Computed values

Calculations on holes in beta-KSiH3 in Pnma with r2SCAN+SOC yield an absolute Seebeck coefficient S(T = 300 K) at doping level N = 1e+18 cm⁻³ of 663 uV/K, an absolute Seebeck coefficient S(T = 300 K) at doping level N = 1e+19 cm⁻³ of 465 uV/K, an absolute Seebeck coefficient S(T = 300 K) at doping level N = 1e+20 cm⁻³ of 267 uV/K and an absolute Seebeck coefficient S(T = 300 K) at doping level N = 1e+21 cm⁻³ of 78 uV/K.
With r2SCAN meta-GGA, we obtain for SrTm2O4 in Pnma a G-modulus of 77.2 GPa, an elastic modulus of 195 GPa, a Poisson's ratio of 0.26, a ρ of 8.31 g/cc, a hydrostatic bulk modulus of 133 GPa and an elastic anisotropy (universal index) of 0.14.
With r2SCAN+rVV10 with HSE06 band edges, we obtain for 1L-Bi2Se3 in contact with AuAl2(111) (remark: this method failed a lab check: a barrier's change between two contacts, against spectra) a p-type barrier height of 1.953 eV.
With r2SCAN+SOC, we obtain for CrNi14Ga in P4/mmm a spin-only saturation magnetization μ₀M_s of 0.36 T.
With r2SCAN meta-GGA, we obtain for Ta6CrRh in I4/mmm (remark: metallic, and in good metals electrons carry most of the heat) a bulk/shear modulus ratio of 2.65, a vl of 4.66 km s⁻¹, a transverse sound velocity of 2.33 km s⁻¹, an average sound velocity of 2.62 km s⁻¹, a Debye temperature of 305 K and a theoretical minimum κL of 0.80 W/(m·K).
Calculations on a two-dimensional (2D) nanosheet of In3GaSe3S in Pmc21 (layer count 2) with vdW-DF2 yield a theoretical min. direct gap of 1.169 eV.
Calculations on NbRhSn in F-43m with HSE06+SOC yield an intrinsic Seebeck coefficient at 900 K with DOS scattering of -675 uV/K.
With r2SCAN+rVV10, we obtain for La6Sb3Se2S in C2/m a La 5d partial density of states at the Fermi level per eV per La atom of 0.62, a La 4f partial density of states at the Fermi level per eV per La atom of 0.12, a Sb 5s partial density of states at the Fermi level per eV per Sb atom of 0.002, a Sb 5p partial density of states at the Fermi level per eV per Sb atom of 0.10, a Se 4p partial density of states at the Fermi level per eV per Se atom of 0.055 and a S 3p partial density of states at the Fermi level per eV per S atom of 0.045.
Calculations on the Ga(Zn)–Mg(Zn) complex in zincite (ZnO) with HSE06 hybrid DFT yield a binding energy for p-type limit, EF = Ev (> 0 is attractive) of -0.01 eV, a binding energy for EF = Ev + Eg/2 (> 0 is attractive) of -0.01 eV, a binding energy for n-type limit, EF = Ec (> 0 is attractive) of -0.01 eV and a binding energy for neutral pair from neutral constituents (> 0 is attractive) of -0.01 eV.
Calculations on cubic perovskite PbGeO3 with r2SCAN meta-GGA yield an electron band mass of 0.18 m₀.
With r2SCAN meta-GGA, we obtain for Ag2ZnF8 in P21/c a frequency of the strongest IR mode of 549 cm^-1, an intensity of the strongest IR band of 872 km/mol, a total IR intensity of 2199 km/mol and a max. polar LO freq. of 625 cm^-1.
Calculations on Ni2IrSb in P4/mmm with r2SCAN meta-GGA yield a magnitude of the Sb quadrupole coupling constant of 56.3 MHz and a position of the highest-frequency peak in the antimony NQR spectrum of 16.9 MHz.
With r2SCAN meta-GGA, we obtain for BaCu2SiSe2Te2 in C2 a softest optical mode frequency at q = 0 (negative if unstable) of 36.42 cm^-1.
Calculations on MgIr2Ge in Fm-3m with r2SCAN meta-GGA yield a ħω_p (intraband, unscreened) of 3.03 eV, a lowest bulk plasmon energy of 19.84 eV, an absorptance averaged over the solar spectrum in the opaque limit of 46 %, a visible transmittance T_vis at a film thickness of 10 nm of 26 % and a mean interband ε″ (800–2500 nm) of 41.
Calculations on LiAg2AlF6 in Fm-3m with r2SCAN meta-GGA yield an electron band mass of 0.48 m₀.
With HSE06 hybrid DFT, we obtain for C18H28MnN6O2S2 in P-1 a theoretical Eg^dir of 4.17 eV.
Calculations on Ca3In2Ge3O12 in Ia-3d with r2SCAN meta-GGA yield a 4p-projected electron count per Ge site in the occupied bands of 1.0, a mean energy of the filled germanium 4p states measured from the valence band edge of -3.49 eV, a 2p-projected electron count per O site in the occupied bands of 5.1 and a mean energy of the filled oxygen 2p states measured from the valence band edge of -1.81 eV.
With r2SCAN+SOC, we obtain for Ti4Fe2Ga5 in P2/m a spin-only saturation magnetization μ₀M_s of 0.07 T.
With r2SCAN+rVV10, we obtain for BS2 in P21/c an average on-site force constant of B of 339 N/m and an average on-site force constant of S of 236 N/m.
Calculations on p-type transport in BaAl2Si2O8 in P-3 with HSE06+SOC (remark: The holes are so heavy that they may hop rather than move in bands, which the calculation assumes) yield an absolute Seebeck coefficient S(T = 300 K) at doping level N = 1e+18 cm⁻³ of 792 uV/K, an absolute Seebeck coefficient S(T = 300 K) at doping level N = 1e+19 cm⁻³ of 594 uV/K, an absolute Seebeck coefficient S(T = 300 K) at doping level N = 1e+20 cm⁻³ of 396 uV/K and an absolute Seebeck coefficient S(T = 300 K) at doping level N = 1e+21 cm⁻³ of 202 uV/K.
Calculations on Rb3NaNp2Te6 in C2/m with r2SCAN+rVV10 yield a net spin moment of 0.00 Bohr magnetons per atom.
With r2SCAN+U+rVV10, we obtain for KVAsI6 in P312 an E(VB) − E(VB−1) in the spin channel of the valence-band maximum of 0.01 eV.
Calculations on Mg30FeVO32 in P4/mmm with HSE06 hybrid DFT yield a theoretical band gap of 3.18 eV.
Calculations on CsVI3 in P63/mmc with r2SCAN+U+rVV10 yield a net spin moment of 0.00 Bohr magnetons per atom.
With r2SCAN meta-GGA, we obtain for the (101) surface of LaPd2Si2 in I4/mmm (ending in half a plane of La over Pd) a direction-averaged surface stress (tensile positive) of 1.2 N/m.
Calculations on CaRh4Ga2Si in R-3m with r2SCAN meta-GGA yield a real dielectric function ε1(633 nm) of 1.1 and an imaginary dielectric function ε2(633 nm) of 18.
Calculations on amorphous (SiO2)0.57(CaO)0.27(GeO2)0.16 with r2SCAN meta-GGA (remark: a learned potential made the glass) yield a static relative permittivity εr of 6.607.
With r2SCAN meta-GGA, we obtain for Ca2AgBiS4 in Fmm2 (remark: signs depend on the cell's orientation) an ionic contribution to the clamped EO tensor element r51 of 47.6 pm/V, an ionic contribution to the clamped EO tensor element r33 of 39.3 pm/V, an ionic contribution to the clamped EO tensor element r13 of 28.1 pm/V, an ionic contribution to the clamped EO tensor element r23 of 3.30 pm/V and an ionic contribution to the clamped EO tensor element r42 of 1.19 pm/V.
Calculations on the Ho(Ca) defect in CaCuN in P42/mmc (Δμ at the growth limit of lowest defect ΔHf) with r2SCAN with HSE06 band edges (remark: further charges may be stable) yield a formation energy at the VBM for charge state +1 of -0.19 eV and a formation energy at the VBM for charge state 0 of 1.18 eV.
Calculations on AgHgRhCl6 in P-31c with r2SCAN meta-GGA yield a theoretical band gap of 1.70 eV.
With r2SCAN meta-GGA, we obtain for Mg2AgO6Br in R3 (remark: doubtful: the cell's symmetry or starting geometry may have kept it from a lower structure) a D(E) averaged from about 0.2 eV below to about 0.2 eV above EF of 0.901 states/eV per atom.
With r2SCAN meta-GGA, we obtain for Hf3V8Al in R3m a volume of 16.2 A^3/atom.